Computed values

AlRh2O6 (space group P42/mnm); r2SCAN; volume 9.9 Å³ per atom
Be2SSe (space group I-42d); HSE06; volume 15.6 Å³ per atom
AgAu2CuPd4 (space group P4/mmm); r2SCAN; volume 15.4 Å³ per atom
AsGaInSb (space group Pmc21); r2SCAN; volume 28.6 Å³ per atom
Ge2SeTe (space group Pmm2); PBEsol; volume 24.2 Å³ per atom
MgFeO3 (space group R-3); r2SCAN+U; volume 10.0 Å³ per atom
Al3GaP3Sb (space group Pmm2); AM05; volume 22.4 Å³ per atom
Cu2SSe (space group P-4m2); r2SCAN; volume 18.6 Å³ per atom
Hf3Ru4Zr (space group C2/m); MACE-MPA-0 (machine-learned potential); volume 17.2 Å³ per atom
Au3S3Sb (space group P21/c); r2SCAN+rVV10; volume 21.9 Å³ per atom
BCaN (space group Cmcm); r2SCAN; volume 12.6 Å³ per atom
Al5BaSnSr4 (space group P-6m2); r2SCAN; volume 29.8 Å³ per atom
Cl6SbTl (space group C2/m); r2SCAN; volume 31.6 Å³ per atom
CdGe2Se6Sn3 (space group C2/m); PBEsol; volume 24.1 Å³ per atom
AlPd3 (space group I4/mcm); LDA+SOC; volume 13.9 Å³ per atom
CaO5Sr4 (space group I4/m); r2SCAN; volume 16.5 Å³ per atom